Calculated properties

crystal & symmetry & case & functional & result \\
\hline
KMgHBr2 & P4/mmm, No. 123 & - & DFT-r2SCAN & nearest-neighbour bond length d(Mg–H) 1.92 angstrom; nearest-neighbour bond length d(Mg–Br) 2.75 angstrom; nearest-neighbour bond length d(K–Br) 3.36 angstrom \\
Sr2MgSbAs & Cmc21, No. 36 & - & r2SCAN+rVV10 and r2SCAN & most intense Raman peak 137 1/cm; area % of the strongest Raman peak 22; scattering efficiency per unit path length and solid angle of the strongest Raman peak 570 ×10⁻⁹ per cm per sr; total Raman efficiency S_tot 2600 ×10⁻⁹ per cm per sr; directionally averaged high-frequency permittivity 7.99 \\
SnPtS3Te & P3m1, No. 156 & - & r2SCAN+rVV10 & lowest zone-center optical phonon frequency (negative if imaginary) 22.86 1/cm \\
Ag2GaGeTe4 & I-4, No. 82 & Fe-for-Ga substitution, 1 in 4 & DFT-r2SCAN & DOS within ~0.4 eV of E_F 0.275 states/eV per atom; DOS spin polarization near E_F -9.86 %; total magnetic moment per cell 2.052 μ_B; maximum atom-resolved spin moment 3.198 μ_B \\